Computed values

At the r2SCAN+rVV10 shifted to the HSE06 gap level, Sr3GeSe4 (Pmn21) shows a calculated onset above band gap of 0.00 eV, an onset of direct absorption at 10 per μm of 3.14 eV, a direct absorption at 589 nm of 0.00 per μm and an efficiency of an ideal solar cell 0.5 μm thick by direct absorption of 12.1 %.

At the PBEsol level, the (130) surface plane of ScGe2 (Cmcm) shows a work function of 4.08 eV.

At the r2SCAN level, Y2RhIr (P4/mmm) shows a field gradient Vzz (Y) of -2.26 ×10²¹ V/m², a field gradient's asymmetry (Y) of 0.45, a field gradient Vzz (Rh) of -0.58 ×10²¹ V/m² and a field gradient's asymmetry (Rh) of 0.00.

At the r2SCAN level, Sc5Ir4Ga (P4/mmm) shows an interband ε2 (3 eV) of 9.0 and an interband ε2 (5 eV) of 18.

At the r2SCAN level, Mn3InC (Pm-3m) shows a mean phonon frequency (Mn) of 194 cm-1, a mean phonon frequency (In) of 123 cm-1 and a mean phonon frequency (C) of 540 cm-1.

At the r2SCAN+rVV10 level, HgMnTe2 (R3m) shows a colour CIELAB (L*) of 72, a colour CIELAB (a*) of 1, a colour CIELAB (b*) of 0.00 and a colour CIELAB (C*) of 1.

According to r2SCAN with HSE06 band edges, the point defect Zr_Y in YOF (Pnma) (remark: further charges may be stable) has a unpaired electrons (charge +1) of 0.00 and a unpaired electrons (charge 0) of 1.

At the r2SCAN+rVV10 level, a-As19Ge9S72 (remark: a learned potential made the glass) shows a harmonic heat capacity (500 K) of 0.543 J/(g K) and a harmonic heat capacity (600 K) of 0.551 J/(g K).